Calculated properties

Calculations on Li4ScTeBr5 (C2/m) with HSE06 yield a high-frequency dielectric constant of 3.98, a lowest zone-centre optical mode frequency of -100 cm^-1, a highest phonon frequency at Γ with the non-analytical term correction of 351 cm^-1, a max. principal BEC of Sc of 5.77 e and a greatest of the three principal refractive indices of 2.17.
Calculations on KAs4O6(N3) (P6/mmm) with r2SCAN yield a high-frequency dielectric constant of 3.39.